Calculated properties

Ga2Ti7O6 (space group C2/m) by r²SCAN -> energy released on reaction with solid Cu 0.00 eV per Cu atom, weight gain in the first step of copper uptake 0.0 %
Ti2Ni2Si3 (space group Cmcm) by r²SCAN (remark: the crystal is unstable) -> energy released on reaction with solid Cu 0.22 eV per Cu atom